Simulation summary

At the DFT-PBEsol level, Ag substituting for In in Pd3In (space group Pm-3m) (1 in 8) shows a cell length a of 3.963 Å, an avg. dopant–NN distance (12 neighbors) of 2.802 Å and a relative variation of the volume per atom of -0.493 %.